HfZr (R-3m)
functional: PBE
unit cell volume (hexagonal axes): 137.5 Å³
number of formula units Z: 3
volume per atom: 22.91 Å³